At the DFT-LDA level, Ca$_{5}$P$_{8}$ [#12] shows a cell volume of 554.2 Å³, a number of atoms in the cell of 26 and a volume per atom of 21.32 Å³.
According to r2SCAN meta-GGA, Zn5OS4 [I-4m2] has a cell volume of 354.2 Å³ and a number of formula units Z of 2.